Crystal, Symmetry, Theory, Lightness in the CIE L*a*b* color space, Redness (a*), CIE 1976 b* coordinate, "CIE 1976 a,b chroma"
ScHfInAl, "P4mm, No. 99", DFT-r2SCAN, 74, 1, -1, 2
BaRu2Ga2C, "P4/mmm, No. 123", DFT-r2SCAN, 73, 3, 2, 4
AgCuSe4, P2/c, DFT-r2SCAN, 67, -2, -3, 4
BaRhZn2In, "P4/mmm, No. 123", DFT-r2SCAN, 72, 0.00, -9, 9
La2YScTe4, P2/m, r2SCAN+rVV10, 50, 18, 7, 19
Y6PSe5, "C2/m, No. 12", DFT-r2SCAN, 66, 16, 45, 48
NdPd2As2, "I4/mmm, No. 139", DFT-r2SCAN, 75, 2, 3, 4
Ca2Pt4AuGa3, P-4m2, DFT-r2SCAN, 81, -1, 6, 7
Zr4Co7Ge6, Im-3m, DFT-r2SCAN, 78, -1, 3, 3
Nb2Co2Al, P4/mbm, DFT-r2SCAN, 81, 2, 0.00, 2
HfPt7Ge2, I4/mmm, DFT-r2SCAN, 80, -1, -1, 2
LaPt3As, "I4mm, No. 107", DFT-r2SCAN, 73, -10, -2, 10
LaPd2BiSb, P4/nmm, DFT-r2SCAN, 75, -3, 3, 4
Ca2AgZn4Si3, P-4m2, DFT-r2SCAN, 73, -1, -6, 7
Sr2ZnSn2, "C2/m, No. 12", DFT-r2SCAN, 78, -2, -4, 4
Ti5Ga2P2, Cmce, DFT-r2SCAN, 76, 2, 2, 3
Ca3Zn2Sn, "Cmmm, No. 65", DFT-r2SCAN, 81, 0.00, 8, 8
Mg4SnSb, "P4/mmm, No. 123", DFT-r2SCAN, 69, -4, -12, 12
Hf3Pt12Sn, "P4/mmm, No. 123", DFT-r2SCAN, 80, 4, -2, 4
AlZr4N3, "P6_3/mmc, No. 194", DFT-r2SCAN, 85, -6, 7, 9
La2SbTe, "P4/mmm, No. 123", r2SCAN+rVV10, 62, -1, -1, 1
La4PNS2, "P2/m, No. 10", DFT-r2SCAN, 46, -10, -17, 20
CaSc2Ga9, "P4/mmm, No. 123", DFT-r2SCAN, 89, -1, 1, 2
HoAuAl, "Pnma, No. 62", DFT-r2SCAN, 78, 3, 8, 9
Y2FeB10, Pbam, DFT-r2SCAN, 69, 1, -1, 1
Y2GaSnGe, "Pmmn, No. 59", DFT-r2SCAN, 78, 1, 3, 3
MgPt9Al2, "P4/mmm, No. 123", DFT-r2SCAN, 83, -4, -3, 5
SrMgPd2Ga, I-4m2, DFT-r2SCAN, 85, 3, 14, 14
Hf4AlGe, "P4/mcc, No. 124", DFT-r2SCAN, 73, -2, -2, 3
PdAu2Al2, "Cmc2_1, No. 36", DFT-r2SCAN, 80, 0.00, 0.00, 0.00
TiNbTe4, "P2/m, No. 10", r2SCAN+rVV10, 64, -4, 0.00, 4
Ba2Mg4AlGe3, P-4m2, DFT-r2SCAN, 71, -3, -7, 7